{"formula": "TlNi2S2", "sg": "I4/mmm", "xc": "PBEsol", "volume of the conventional unit cell [Å³]": 173.3, "number of atoms in the cell": 10}